(10-10) hexagonal CrAs surface (P63/mmc, #194)
functional: r²SCAN
surface energy σ: 1.38 J/m^2

NbS (I41md), (001) surface
functional: r2SCAN+rVV10
surface energy σ: 1.44 J/m^2